## SrZn2In (Pmma)
r2SCAN results
calculated Eg: 0.00 eV

## hexagonal cobalt(II) sulfide(10-10), 5.7 Å thick film
HISS results
work function Φ: 5.92 eV
experiment: CoS (P63/mmc): work function = 4.21 eV (powder, UPS)

## half-Heusler LuNiSb (F-43m)
r2SCAN results
optical permittivity ε_opt: 16.8
ionic dielectric constant: 2.91
index of refraction (n): 4.09
refractive index anisotropy (Δn): 0.000
sub-gap reflectivity R: 0.369
electronic polarisability: 12.1 Å³ per formula unit

## largely disordered Lu3W on an amorphous ZrO2 substrate
r²SCAN with HSE06 band edges results
remark: a learned potential made the glass; doubtful
p-type barrier height: 4.341 eV